DFT results

compound, case, method, remark, BSE absorption cross-section at the first O K-edge peak [Mb]
monazite-type BiO4P, "element: O, site: O3", the Bethe-Salpeter equation for an X-ray absorption spectrum (on r2SCAN's bands), at one of O's 4 sites, 1.37